Calculations on AgCoRuF6 (space group #163) with r²SCAN+U yield a gap slope with pressure of -20.4 meV/GPa, a computed gap slope with log volume of 1.02 eV, a computed least direct gap slope with log volume of 1.02 eV, a log moment slope with log volume of 0.03 and a hydrostatic bulk modulus of 50.0 GPa.
With r2SCAN meta-GGA, we obtain for Ag2PdF7 (space group C2/c) a gap slope with pressure of -8.8 meV/GPa, a computed gap slope with log volume of 0.09 eV, a computed least direct gap slope with log volume of -0.29 eV, a log moment slope with log volume of -0.07 and a hydrostatic bulk modulus of 10.0 GPa.